Computed values

compound	method	remark	result
HfIr3 on c-BN(001)	r2SCAN with HSE06 band edges	this method failed its lab check	n-SBH 3.49 eV; p-SBH 2.30 eV
film of CoSn2(110) (I4/mcm) on InSe(0001) (R3m)	r2SCAN+rVV10 with HSE06 band edges	this method failed a lab check: a barrier's change between two metals on one substrate	n-SBH -0.01 eV; p-SBH 1.13 eV
NiSi contact on GaAs(001)	r2SCAN with HSE06 band edges	this method failed a lab check: a barrier's change between two contacts on one III–V crystal; this method failed a lab check: a barrier's change between two nitrides or other such compounds on Si or Ge	n-SBH 0.519 eV; p-SBH 0.706 eV
Pnma Co2Si(001) on P-3m1 BaMg2Sb2(10-11)	r2SCAN+rVV10 with HSE06 band edges	this method failed a lab check: a barrier's change between two metals on one substrate	n-SBH 0.631 eV; p-SBH 0.535 eV
pseudobrookite-structured Ta3N5(011)–Ag(111) interface	r2SCAN+rVV10 with HSE06 band edges	-	n-SBH 0.04 eV
Dy contact on CdSe(0001)	r2SCAN with HSE06 band edges	this method failed a lab check: a barrier's change between two contacts on one III–V crystal; this method failed a lab check: a barrier's change between two nitrides or other such compounds on Si or Ge; 4f levels left out	n-SBH -0.71 eV; p-SBH 2.12 eV
monolayer PtTe2/Sc(0001)	r2SCAN+rVV10 with HSE06 band edges	the sheet didn't stay whole; this method failed a lab check: a barrier's change between two contacts, against spectra	n-SBH 1.02 eV; p-SBH -0.366 eV
Fm-3m YB12(110) on R-3c GaF3(01-12)	r2SCAN+rVV10 with HSE06 band edges	this method failed a lab check: a barrier's change between two metals on one substrate	n-SBH 2.21 eV; p-SBH 5.55 eV
film of YB12(110) (Fm-3m) on InNbO4(110) (P2/c)	r2SCAN+rVV10 with HSE06 band edges	this method failed a lab check: a barrier's change between two metals on one substrate	n-SBH 1.32 eV; p-SBH 3.55 eV
film of Sc5Si3(0001) (P63/mcm) on La2O3(0001) (P-3m1)	r2SCAN+rVV10 with HSE06 band edges	this method failed a lab check: a barrier's change between two metals on one substrate	n-SBH 1.71 eV; p-SBH 3.56 eV
PdTe contact on ZnS(110)	r2SCAN with HSE06 band edges	this method failed its lab check	n-SBH 2.03 eV; p-SBH 1.33 eV
PtSn4 contact on CdZnTe2(001)	r2SCAN with HSE06 band edges	this method failed its lab check	n-SBH 0.55 eV; p-SBH 0.93 eV
Pm-3m CoAl(110) on Fm-3m CaS(100), fit 2	r2SCAN+rVV10 with HSE06 band edges	this method failed a lab check: a barrier's change between two metals on one substrate	n-SBH 0.299 eV; p-SBH 3.10 eV
amorphous Sc2Zr2O7/GaN interface	r2SCAN with hybrid band edges	a learned potential made the glass; this method failed a lab check: barrier for electrons	conduction band discontinuity (barrier for electrons) 1.625 eV
film of SrMg(110) (Pm-3m) on LiOH(001) (P4/nmm)	r2SCAN+rVV10 with HSE06 band edges	this method failed a lab check: a barrier's change between two metals on one substrate	n-SBH 0.71 eV; p-SBH 5.48 eV
LaSn3 contact on H-terminated diamond(001)	r2SCAN with HSE06 band edges	this method failed its lab check	n-SBH 4.12 eV; p-SBH 1.17 eV